Calculated properties

At the PBEsol+DMFT level, TiMoSSe3 in P3m1 (-0.8% biaxial strain in the (0001) plane) (remark: doubtful: differences from other cells or methods may come from unequal k-meshes, smearings or other settings) shows an electronic heat capacity coefficient γ of 2.478 mJ/(mol K²).